Compound  Space group  System  lab value  Functional  Surface formation energy [J/m^2]
face-centered cubic palladium(331) surface  -  -  Pd (fcc, Fm-3m): mean surface energy 2.1 J/m²  PBEsol  1.96
rubidium phosphinate(001) surface  Pnma, orthorhombic  2 H termination above Rb  -  r2SCAN  0.14